triclinic C26H36Al2Cl6N2 in P-1, No. 2 by r2SCAN+rVV10 → electron mass 18° off the [101] direction 47 m_e
orthorhombic YZn3As3 in Pnma, No. 62 by DFT (r2SCAN) → m_e* along c 0.22 m_e, m_e* along b 0.28 m_e, a-axis electron effective mass 0.52 m_e
triclinic C12H10Br2N2Zn in P-1, No. 2 by r2SCAN+rVV10 → electron mass 31° off the [1−10] direction 2.2 m_e, electron mass 18° off the [11−1] direction 2.9 m_e, electron mass 15° off the [111] direction 9.6 m_e
Hf(HPO3)2 in P-3m1 by r2SCAN+rVV10 → electron effective mass in the ab plane 0.67 m_e, m_e* along c 2.6 m_e
monoclinic C14H14Cl2N4O4 in P2_1/c, No. 14 by r2SCAN+rVV10 → m_e* along b 1.4 m_e
NaYb2OsO6 in Pmn21 by DFT (r2SCAN) → m_e* along c 9.1 m_e, m_e* along b 21 m_e, a-axis electron effective mass 27 m_e
monoclinic Tl2Ce2USe6 in C2/m, No. 12 by r2SCAN+rVV10 → electron m* at 2° relative to the a axis 34 m_e
triclinic ZrF4·3H2O in P-1, No. 2 by r2SCAN+rVV10 → electron effective mass at 6° from the c axis 7.3 m_e, electron mass 16° off the [110] direction 17 m_e, electron mass 7° off the [1−10] direction 45 m_e
orthorhombic Li2FeBr4 in Cmmm, No. 65 by r2SCAN+U → m_e* along c 7.2 m_e, a-axis electron effective mass 18 m_e
orthorhombic RbH4Cl in Pmmn, No. 59 by DFT (r2SCAN) → m_e* along b 0.65 m_e, a-axis electron effective mass 0.84 m_e, m_e* along c 1.2 m_e
orthorhombic HgBeSe2 in Pna2_1, No. 33 by DFT (r2SCAN) → m_e* along c 0.14 m_e, m_e* along b 0.15 m_e, a-axis electron effective mass 0.21 m_e
monoclinic LiCu3Ru2O6 in C2/m, No. 12 by DFT (r2SCAN) → a-axis electron effective mass 5.5 m_e, m_e* along b 5.6 m_e, conduction-band effective mass normal to the (001) plane 27 m_e
monoclinic KCuF6 in C2/m, No. 12 by DFT (r2SCAN) → effective mass of electrons at an angle of 3° to the normal of the (100) plane 2.4 m_e, m_e* along b 2.5 m_e, electron effective mass at 3° from the c axis 4.5 m_e
triclinic Ba2GdGaS5 in P-1, No. 2 by r2SCAN+rVV10 → effective mass of electrons at an angle of 2° to the crystallographic b axis 0.41 m_e, effective mass of electrons at an angle of 10° to the normal of the (100) plane 0.66 m_e, electron mass 9° off the ab-plane normal 1.3 m_e
trigonal Cs3Pb2CdBr9 in P-3m1, No. 164 by r2SCAN+rVV10 → electron effective mass in the ab plane 0.29 m_e, m_e* along c 0.28 m_e
Fr3MnBr5 in I4/mcm by r2SCAN+U+rVV10 → electron effective mass in the ab plane 0.33 m_e, m_e* along c 0.31 m_e
Sn3O2F2 in Pnma by r2SCAN+rVV10 → m_e* along b 0.95 m_e, a-axis electron effective mass 1.0 m_e, m_e* along c 1.5 m_e
C13H18O3 in P21 by r2SCAN+rVV10 → m_e* along b 5.4 m_e, a-axis electron effective mass 8.6 m_e, conduction-band effective mass normal to the (001) plane 41 m_e
monoclinic CsCu2IBrCl in P2_1/m, No. 11 by r2SCAN+rVV10 → electron effective mass at 12° from the c axis 0.34 m_e, m_e* along b 0.43 m_e, effective mass of electrons at an angle of 12° to the normal of the (100) plane 0.45 m_e
tetragonal MnCrNbO6 in P4_2nm, No. 102 by r2SCAN+U → electron effective mass in the ab plane 1.2 m_e, m_e* along c 5.8 m_e
orthorhombic BaCa2WN4 in Pbca, No. 61 by DFT (r2SCAN) → a-axis electron effective mass 0.99 m_e, m_e* along c 2.0 m_e, m_e* along b 8.9 m_e
monoclinic C12H14CuO7P2 in C2/c, No. 15 by r2SCAN+rVV10 → m_e* along c 23 m_e
monoclinic C9H8Cl2O in P2_1/c, No. 14 by r2SCAN+rVV10 → conduction-band effective mass normal to the (001) plane 1.5 m_e, a-axis electron effective mass 3.6 m_e, m_e* along b 3.9 m_e
β-V2O5 in P21/m by r2SCAN+rVV10 → m_e* along b 0.55 m_e, a-axis electron effective mass 1.4 m_e